CuAu-type CuGaS$_{2}$
functional: DFT (r2SCAN)
net moment per formula unit: 0.00 μB

Th2HfSi2 in P4/mbm
functional: DFT (r2SCAN)
net magnetic moment: 0.00 μB/formula unit

VMnCo$_{2}$ in Fm$\bar{3}$m, cubic
functional: DFT (r2SCAN)
magnetic moment: 5.94 μB per formula unit

HfCo$_{2}$Ga in Fm$\bar{3}$m, cubic
functional: BEEF-vdW
remark: other calculations of this phase find no net moment
net moment per formula unit: 1.01 μB